Cs2GeTeS2 [C2/m]
functional: r2SCAN+rVV10
unit cell volume: 881.0 Å³
number of formula units Z: 4

Ta2WPt [Ama2]
functional: EAM (force field)
unit cell volume (Z = 4): 279.5 Å³

Cu2Zn3 [P-3m1]
functional: rSCAN
unit cell volume: 71.07 Å³
number of formula units Z: 1
volume per atom: 14.21 Å³

Cs2KGaF6 [Fm-3m]
functional: PET-OMat-S (machine-learned potential)
unit cell volume (Z = 4): 767.3 Å³

Ni17Ru3Y4 [P-62m]
functional: r²SCAN
unit cell volume: 328.8 Å³
number of formula units Z: 1
volume per atom: 13.70 Å³

PbS [P21/m]
functional: r²SCAN
unit cell volume (8 atoms): 242.3 Å³
volume per atom: 30.29 Å³

AsHfSi [P4/nmm]
functional: GGA-PBEsol
unit cell volume: 103.5 Å³
number of atoms in the cell: 6

K2O4PTl [I-42m]
functional: r²SCAN
unit cell volume (16 atoms): 283.9 Å³

Rb3LiI4 [Pm-3m]
functional: PET-OMAD-S (machine-learned potential)
unit cell volume: 355.2 Å³
number of atoms in the cell: 8

AgIn2LiS4 [I-4]
functional: r²SCAN
unit cell volume: 379.8 Å³
number of atoms in the cell: 16

As4CdGeSiZn [I-4]
functional: vdW-DF3-opt2
unit cell volume: 380.7 Å³
number of atoms in the cell: 16
volume per atom: 23.80 Å³

C13H9BrF3N [P21/m]
functional: r2SCAN+rVV10
unit cell volume: 542.2 Å³
number of atoms in the cell: 54
volume per atom: 10.04 Å³

CHf2LuN [P3m1]
functional: r²SCAN
unit cell volume: 76.05 Å³
number of formula units Z: 1

GeK3 [P1]
functional: r²SCAN
unit cell volume: 935.0 Å³
number of atoms in the cell: 16

O6RuW [P-1]
functional: r2SCAN+rVV10
unit cell volume: 184.2 Å³
number of atoms in the cell: 16

ClN5S5 [C2/c]
functional: r2SCAN+D4
unit cell volume: 805.6 Å³
number of formula units Z: 4

Ti2GaC [R3m]
functional: SevenNet-0 (machine-learned potential)
unit cell volume (hexagonal axes, Z = 3): 165.6 Å³
volume per atom: 13.80 Å³

CuTi [P-6m2]
functional: AM05
unit cell volume: 27.36 Å³
number of formula units Z: 1

CaNi2Si [P63/mmc]
functional: PET-OMat-S (machine-learned potential)
unit cell volume: 134.8 Å³
number of atoms in the cell: 8

CdS5Zn4 [I-4m2]
functional: Stillinger-Weber (force field)
unit cell volume (20 atoms): 414.3 Å³

Al2Ni3Ti [P-3m1]
functional: r²SCAN
unit cell volume: 73.44 Å³
number of atoms in the cell: 6
volume per atom: 12.24 Å³

HgK2Se4Sn [I-42m]
functional: HSE
unit cell volume (16 atoms): 473.6 Å³

Au3LaSr [Cmcm]
functional: GGA-PBEsol
unit cell volume: 517.2 Å³
number of atoms in the cell: 20

Mo4NbW [P-1]
functional: r2SCAN+SOC
unit cell volume (6 atoms): 96.21 Å³